Calculations on Rb3NaCr2Cl9 (No. 164) with r²SCAN+U+rVV10 yield an effective DOS N_v (T = 300 K) of 5.5e+19 cm⁻³, an energy offset ΔE to the next same-spin valence band of 1.58 eV and an E_VBM − E_VBM(opposite spin) of 2.00 eV.

Calculations on Mn2Nb3VO12 (Pc) with r²SCAN+U yield an effective DOS N_v (T = 300 K) of 5.7e+20 cm⁻³, an energy offset ΔE to the next same-spin valence band of 0.00 eV and an E_VBM − E_VBM(opposite spin) of 1.45 eV.

With r²SCAN+U, we obtain for vistepite (Mn4SnH2Si4B2O18) an effective DOS N_v (T = 300 K) of 3.9e+20 cm⁻³, an energy offset ΔE to the next same-spin valence band of 0.00 eV and an E_VBM − E_VBM(opposite spin) of 0.09 eV.

With DFT (r2SCAN), we obtain for CdIrTeO6 (No. 163) an effective DOS N_v (T = 300 K) of 3.4e+20 cm⁻³, an energy offset ΔE to the next same-spin valence band of 0.00 eV and an E_VBM − E_VBM(opposite spin) of 0.21 eV.